Computed values

According to DFT (r2SCAN), PtCuGa [P3m1] has a bulk modulus B<sub>0</sub> of 137 GPa. At the r²SCAN+rVV10 level, the (0001) surface of Nb16Sn5C12 [P-6m2] shows a work function φ of 5.0 eV. According to DFT (r2SCAN), the Sn<sub>3</sub>CrInZn<sub>7</sub>ON<sub>11</sub>(110) surface [Pmn2<sub>1</sub>] (no spin) (remark: may be polar) has a surface energy γ of 1.4 J m⁻². According to r²SCAN+rVV10, AgSbS2 [Pnma] (at 300 K) has a median mean free path Λ of thermal energy carriers of 6.8 nm, a median group velocity v<sub>g</sub> of the heat carriers of 1.4 km s⁻¹ and a median lifetime of heat-carrying phonons of 4.9 ps. At the hybrid DFT (HSE06) level, Ge 3d5/2 in wurtzite-stannite copper cadmium germanium sulfide shows a BE relative to the VBM of 29.98 eV. At the r²SCAN+U level, Fe<sub>4</sub>Cu<sub>3</sub>HoO<sub>12</sub> [Im-3] (at 300 K) shows a lattice thermal conductivity κ<sub>l</sub> in the absence of isotopic disorder of 2.4 W m⁻¹ K⁻¹, a C<sub>V</sub> of 3.18 MJ/(m³ K), a mode-heat-capacity-weighted average anharmonic linewidth as a percentage of frequency of 4.2 and a third- to second-order force ratio F<sub>3</sub>/F<sub>2</sub> in percent at classical thermal displacements of 14. At the r²SCAN+rVV10 level, Pu<sub>2</sub>AsI<sub>2</sub> [P-3m1] shows an energy above the hull (EAH) of 0.0 meV/atom, a cohesive energy of 4.11 eV/atom, a ρ<sub>calc</sub> of 8.12 g/cm3 and an E<sub>form</sub> (SOC) of -1.398 eV/atom. According to hybrid DFT (HSE06), Ho2CuB4O10 [#14] (remark: 4f moments left out) has a maximum magnitude of the atomic-sphere moment μ(Cu) of 0.75 μB.